Simulation summary

strontium aluminum niobate (I4/m, no. 87), uniaxial [110] strain of +2.4%; DFT-PBEsol; lowest optical-branch frequency at the BZ center (negative for an imaginary mode): -70.13 cm^-1; one-third of the trace of the high-frequency dielectric tensor: 4.637; zero-frequency electronic refractive index (directional average): 2.153
UV₂ (Fd3̄m, no. 227), uniaxial [001] strain of +4.5%; DFT (r2SCAN); lowest optical-branch frequency at the BZ center (negative for an imaginary mode): 78.24 cm^-1
F₄Tl₂Zn (I4/mmm, no. 139); DFT-PBEsol; lowest optical-branch frequency at the BZ center (negative for an imaginary mode): 34.17 cm^-1; one-third of the trace of the high-frequency dielectric tensor: 3.660; zero-frequency electronic refractive index (directional average): 1.913; optical birefringence (extraordinary minus ordinary): -0.005
MgS₅Se₃Zn₇ (P3m1, no. 156); DFT (r2SCAN); lowest optical-branch frequency at the BZ center (negative for an imaginary mode): 28.43 cm^-1; Tr(κL)/3 at room temperature: 12.10 W/m-K; in-plane (⊥ c) lattice thermal conductivity at room temperature: 13.54 W/m-K; c-axis κ_lat at room temperature: 9.231 W/m-K; directionally averaged lattice thermal conductivity at room temperature without isotope scattering: 12.68 W/m-K